formula & space group & system & functional & remark & result \\
\hline
γ-AlLiO$_{4}$Si & - & - & HSE06 & - & calculated E$_{g}$ (direct) 7.10 eV; calculated band gap including spin-orbit coupling 7.04 eV \\
ordered Mg$_{0.5}$Cd$_{0.5}$Te$_{0.75}$Se$_{0.25}$ & C2 & vacancy on the Mg sublattice, optimal growth conditions for forming the defect & r²SCAN+rVV10 with HSE06 band edges & further charges may be stable & ΔH$_{f}$ (E$_{F}$ = E$_{VBM}$ + E$_{g}$/2) 1.60 eV \\
Sc$_{3}$Se$_{4}$ & I4/mmm & - & r2SCAN & - & elastic shear modulus 50 GPa; elastic modulus 122 GPa \\
B$_{6}$Ta$_{2}$W & R$\bar{3}$m & - & PET-OMat-S (machine-learned potential) & without LO-TO splitting & ω$_{max}$(Γ) 819 cm^-1 \\